Calculated properties

- Nb3Se5Cl7 (P2_1/m): PBEsol volume of the unit cell 776.4 Å³, number of atoms in the cell 30
- ScAl2N3 (Cmc21): PET-OMAD-S+D3(BJ) (machine-learned potential) unit cell volume 268.3 Å³, number of atoms in the cell 24
- NaCaSb (F-43m): PBEsol conventional cell volume (Z = 4) 390.5 Å³
- Sn3NbTe5 (P3): r²SCAN+rVV10 unit-cell volume (36 atoms) 1137 Å³
- Hf2CS MAX phase (P63/mmc): SevenNet-0 (machine-learned potential) conventional cell volume 119.3 Å³, number of atoms in the cell 8, volume per atom 14.91 Å³
- PbSi4 (R3m): r2SCAN volume of the unit cell (hexagonal axes, 30 atoms) 710.7 Å³, volume per atom 23.69 Å³
- Al2VO4 (Imma): r2SCAN cell volume V 274.4 Å³, number of atoms in the cell 28
- Sr2ScNbO6 (Amm2): PBEsol volume of the unit cell 265.1 Å³, number of formula units Z 2, volume per atom 13.26 Å³
- CsTlPbO4 (P2/m): r²SCAN+rVV10 volume of the unit cell 139.6 Å³, number of atoms in the cell 7
- PdNi (P-6m2): AM05 unit cell volume (2 atoms) 25.49 Å³
- Ir2AgSn4 (R-3m): r2SCAN cell volume (hexagonal axes, 21 atoms) 451.7 Å³
- Ca2HgZnTe4 (R3m): LDA volume of the unit cell (hexagonal axes) 846.1 Å³, number of formula units Z 3
- Li4Co3NiO8 (R-3m): PBE+U unit cell volume (hexagonal axes) 398.4 Å³, number of atoms in the cell 48
- ThI2Br2 (I4_1md): r²SCAN+rVV10 volume of the conventional unit cell (Z = 4) 726.6 Å³
- La3Ga6Si5Ge (R3): HSE06 cell volume V (hexagonal axes, 45 atoms) 988.9 Å³
- pyrite-type lead(IV) oxide: WC unit-cell volume 161.2 Å³, number of formula units Z 4, volume per atom 13.43 Å³